First-principles data

rhombohedral ordered AlP$_{0.5}$Sb$_{0.5}$ (R3m, #160) by DFT-PBEsol → aggregate shear-wave velocity V$_{S}$ 3.180 km/s, Θ$_{D}$ (elastic) 362.2 K
cubic KRbTe (F-43m, #216) by DFT (LDA) → aggregate shear-wave velocity V$_{S}$ 1.417 km/s, Θ$_{D}$ (elastic) 132.7 K
Mg4Te3Se (Cm) by PET-OMAD-S (machine-learned potential) → aggregate shear-wave velocity V$_{S}$ 1.769 km/s, Θ$_{D}$ (elastic) 187.9 K
cubic CaLa$_{3}$ (Pm-3m, #221) by PET-OMAD-S (machine-learned potential) → aggregate shear-wave velocity V$_{S}$ 1.242 km/s, Θ$_{D}$ (elastic) 126.0 K
GaAlN2 (R3m) by DFT-PBEsol → aggregate shear-wave velocity V$_{S}$ 4.849 km/s, Θ$_{D}$ (elastic) 722.7 K
tetragonal ordered InSb$_{0.5}$P$_{0.5}$ (P-4m2, #115) by PET-OMAD-S (machine-learned potential) → aggregate shear-wave velocity V$_{S}$ 2.082 km/s, Θ$_{D}$ (elastic) 223.6 K
wurtzite BP (P63mc) by DFT-PBEsol → aggregate shear-wave velocity V$_{S}$ 7.381 km/s, Θ$_{D}$ (elastic) 1066 K; vs observed: BP (sphalerite, F-43m): Debye temperature = 980 K (approximate, low-temperature form)
orthorhombic IrPtW$_{2}$ (Pmm2, #25) by DFT-PBEsol → aggregate shear-wave velocity V$_{S}$ 3.057 km/s, Θ$_{D}$ (elastic) 411.4 K